FeCoNi₃ (space group Cmcm, No. 63); PBEsol; magnetic moment: 6.18 μB per formula unit
Ni7Cu (space group Fm-3m); LDA; magnetic moment per formula unit: 3.79 μB
VCoB3 (space group Cmcm); PBE; net magnetic moment: 0.00 μB/formula unit
Cs₂FeCl₅ (space group P2₁/c, No. 14); r2SCAN+U+rVV10; magnetic moment per formula unit: 0.00 μB
ZrV2O7 (space group Pa-3); HSE06; net moment per formula unit: 0.00 μB
SrCoO₂ (space group Pca2₁, No. 29); r2SCAN; net moment m per formula unit: 0.00 μ_B
CsZnSbTe3 (space group Cmcm); r2SCAN+rVV10; magnetic moment: 0.00 μB per formula unit
MnSe₂ (manganese diselenide) (space group P6₃/mmc, No. 194); optB88-vdW (remark: not the ground state); net moment m per formula unit: 1.94 μ_B
NiVO₃ (space group P1̄, No. 2); r2SCAN+U; total magnetic moment: 0.00 μB per formula unit
La₂MnIr₃As₄ (space group P4̄m2, No. 115); SOGGA (remark: other calculations of this phase find no net moment); magnetic moment: 3.4 μB per formula unit
LuFe2O4 (space group R-3m); BEEF-vdW (remark: in its own antiferromagnetic order); magnetic moment: 0.00 μB/formula unit
KPrS₂ (space group R3̄m, No. 166); HSE06 (remark: other calculations of this phase find no net moment); total spin moment per formula unit: 2.0 μB
MnHfO₂Br₂ (space group Pmm2, No. 25); vdW-DF-C09; total magnetic moment: 0.00 μB per formula unit
BaMgSn (space group P4/nmm, No. 129); r2SCAN; total magnetic moment: 0.00 μB per formula unit
Cs₄CrGeBr₁₂ (space group R3̄m, No. 166); N12 (remark: another spin order may be lower); net magnetic moment: 2.21 μB/formula unit
AgNi₃In (space group C2/m, No. 12); TM (remark: another spin order may be lower); net moment per formula unit: 0.64 μB
InHfRuO₆ (space group P4₂nm, No. 102); r2SCAN; magnetic moment: 0.00 μB/formula unit
CuZr₂MoN₄ (space group C2, No. 5); r2SCAN; magnetic moment: 0.00 μB per formula unit
Ni₃Ag₄ (space group I4/mmm, No. 139); PBEsol (remark: doubtful; another spin order may be lower); net magnetic moment: 0.95 μB/formula unit
Sr₄Ta₂O₉ (space group P3̄m1, No. 164); PBE; total magnetic moment: 0.00 μB/formula unit
SrCuMgGaSe4 (space group I-4); r2SCAN; total spin moment: 0.00 μB per formula unit
Zr9O2N4 (space group P-3c1); r2SCAN; total magnetic moment per formula unit: 0.00 μB
Y2CoAg (space group P4/mmm); PBE (remark: another spin order may be lower); total spin moment: 0.54 μB/formula unit
BiGeTe₂I (space group R3m, No. 160); r2SCAN+D4; net magnetic moment: 0.00 μB/formula unit